Computed values

MoLi$_2$O$_3$ (space group P$\bar{1}$) by r2SCAN+U → mass per unit volume 4.61 g/cm³, energy above the lowest-energy combination of other phases 39 meV per atom [measured: MoLi2O3 (α, cubic, Fm-3m): density 4.89 g/cm³ (X-ray density, X-ray diffraction)]
Ga$_2$IrNi$_4$Li$_3$ (space group R$\bar{3}$m) by DFT (r2SCAN) → mass per unit volume 8.60 g/cm³, cohesive energy 3.85 eV atom⁻¹, N(E$_F$) 0.34 per eV per atom
K$_2$Te (space group Fm$\bar{3}$m), +2% biaxial strain parallel to (001) by DFT (PBEsol) → mass per unit volume 2.530 g/cm³, average distance from each atom to its closest neighbor 3.528 Å, distance from tellurium to the closest atom in its first coordination shell 3.528 Å, longest Te–neighbour distance in the first coordination sphere 3.528 Å, relative change in the (001) interplanar spacing -1.528 % [measured: unstrained K2Te (fluorite, Fm-3m): density 2.51 g/cm³ (X-ray)]
TiBr$_3$ (space group P$\bar{1}$) by r2SCAN+U+rVV10 → mass per unit volume 4.17 g/cm³ [measured: TiBr3 (rhombohedral, R-3): density 4.24 g/cm³ (X-ray diffraction)]
Ca$_2$BrF$_2$ (space group P4mm) by optB86b-vdW → mass per unit volume 3.22 g/cm³, energy above the lowest-energy combination of other phases 43 meV per atom, N(E$_F$) 0.13 per eV per atom
Re$_2$Si (space group P6$_3$/mmc) by DFT (r2SCAN) → mass per unit volume 15.72 g/cm³, cohesive energy 6.67 eV atom⁻¹, N(E$_F$) 0.71 per eV per atom
NiLiI$_3$ (space group R3c) by DFT (r2SCAN) → mass per unit volume 5.23 g/cm³, cohesive energy 2.67 eV atom⁻¹
Pd$_3$O$_4$ (space group Pm$\bar{3}$n) by DFT (PBE) → mass per unit volume 7.17 g/cm³, energy above the lowest-energy combination of other phases 58 meV per atom, cohesive energy 3.73 eV atom⁻¹, N(E$_F$) 1.07 per eV per atom
FeKGeO$_4$ (space group Cc) by r2SCAN+U → mass per unit volume 3.41 g/cm³
RhBaO$_3$ (space group R$\bar{3}$c) by DFT (r2SCAN) → mass per unit volume 7.37 g/cm³, energy above the lowest-energy combination of other phases 100 meV per atom, cohesive energy 4.96 eV atom⁻¹, N(E$_F$) 0.59 per eV per atom
ordered Hf$_{0.75}$Zr$_{0.25}$N (space group Pm$\bar{3}$m) by DFT (PBE) → mass per unit volume 11.96 g/cm³, energy above the lowest-energy combination of other phases 5 meV per atom, cohesive energy 7.50 eV atom⁻¹, N(E$_F$) 0.33 per eV per atom
HfO$_5$C$_4$ (space group P4/m) by r2SCAN+rVV10 → mass per unit volume 3.55 g/cm³, energy above the lowest-energy combination of other phases 379 meV per atom, cohesive energy 6.58 eV atom⁻¹
CoTiB (space group Pmma), spin-restricted by DFT (r2SCAN) → mass per unit volume 6.43 g/cm³, cohesive energy 5.88 eV atom⁻¹, N(E$_F$) 0.408 per eV per atom
AuBr (space group P4$_2$/ncm) by DFT (r2SCAN) → mass per unit volume 7.85 g/cm³, energy above the lowest-energy combination of other phases -22 meV per atom, cohesive energy 2.54 eV atom⁻¹ [measured: AuBr (phase not stated): density 7.9 g/cm³, cohesive energy 122.3 kcal/mol (298 K)]
NpCoP (space group P-6m2) by DFT (r2SCAN) → mass per unit volume 10.54 g/cm³, energy above the lowest-energy combination of other phases 71 meV per atom, cohesive energy 5.07 eV atom⁻¹, N(E$_F$) 0.77 per eV per atom
IrRh$_3$Sr$_2$ (space group R$\bar{3}$m) by DFT (r2SCAN) → mass per unit volume 9.85 g/cm³, energy above the lowest-energy combination of other phases 1 meV per atom, cohesive energy 4.79 eV atom⁻¹, N(E$_F$) 0.79 per eV per atom